First-principles data

Calculations on monoclinic Bi2Sb4Se3Te6 (C2/m, monoclinic) with PET-OMat-S+D3(BJ) (machine-learned potential) yield a volume of the conventional unit cell (Z = 2) of 920.1 Å³.

Calculations on rhombohedral HfCs2Br6 (R-3m, rhombohedral) with r2SCAN yield a volume of the conventional unit cell (hexagonal axes, Z = 3) of 990.6 Å³.

With HSE06, we obtain for LuVSe4 (I41/a) a volume of the conventional unit cell (24 atoms) of 583.4 Å³.

With PET-OMat-S (machine-learned potential), we obtain for Ag2BrI (R3m) a volume of the conventional unit cell (hexagonal axes) of 407.1 Å³ and a number of atoms in the cell of 12.

Calculations on orthorhombic Mo2Ta (Cmme, orthorhombic) with r²SCAN+SOC yield a volume of the conventional unit cell (Z = 4) of 196.4 Å³.

With PET-OMat-S (machine-learned potential), we obtain for monoclinic Ni2PtRh2Co3 (Cm, monoclinic) a volume of the conventional unit cell (16 atoms) of 199.2 Å³ and a volume per atom of 12.45 Å³.

Calculations on trigonal TiAgKF6 (P312, trigonal) with r2SCAN yield a volume of the conventional unit cell (9 atoms) of 154.9 Å³.

Calculations on Cs3Ni2F10 (Pmmm) with r²SCAN+U yield a volume of the conventional unit cell (Z = 1) of 337.8 Å³.